Bi₈Ir₇O₂₉(BO₃) [P1]
functional: r²SCANh
remark: the magnetic order is undecided
total spin moment: 2.00 μB/formula unit

cesium silver niobium telluride (Cs₂AgNbTe₄) [Fddd]
functional: r²SCAN+rVV10
net moment: 0.00 μB/formula unit

barium magnesium uranium oxide (Ba₂MgUO₆) [Fm3̄m]
functional: r2SCAN meta-GGA
magnetic moment: 0.00 μB per formula unit

GdIr3BeB [P63/mmc]
functional: r2SCAN meta-GGA
total spin moment per formula unit: 7.17 μB

alpha-manganese tetrafluoride
functional: r²SCAN+U
remark: the magnetic order is undecided
net magnetic moment per formula unit: 0.00 μB

Si6I7Br7 [P1]
functional: r²SCAN+D4
total magnetic moment per formula unit: 0.00 μB

Sc5Co2In4 [Pbam]
functional: r2SCAN meta-GGA
magnetic moment: 0.00 μB/formula unit

Sc₅Cr₂In₄ intermetallic [Pbam]
functional: DFT (PBE)
remark: another spin order may be lower
net moment: 6.13 μB per formula unit

iron aluminum boride (Fe₃Al₂B₂) [Cmmm]
functional: DFT (PBEsol)
remark: other calculations of this phase find no net moment
net magnetic moment: 1.98 μB per formula unit

CsCuO [Cmcm]
functional: r²SCAN+U
net moment per formula unit: 0.00 μB

Mn₆Te₅S [R3]
functional: DFT-LDA
net moment: 0.00 μB/formula unit

scandium bismuth iron oxide (ScBi₂FeO₆) [R3]
functional: PBEsol0
remark: not the ground state
total magnetic moment: 5.0 μB/formula unit

SrB5C2N2H3 [Pc]
functional: HSE06 hybrid DFT
total magnetic moment: 0.00 μB/formula unit

CrPd₁₄Bi intermetallic [P4/mmm]
functional: r2SCAN meta-GGA
net moment: 2.93 μB per formula unit

AgHgSbSe₃ [Cmc2₁]
functional: r²SCAN+rVV10
net magnetic moment: 0.00 μB per formula unit

rubidium manganese trichloride [P4/mbm]
functional: PBEsol+SOC
remark: not the ground state
total magnetic moment: 5.00 μB per formula unit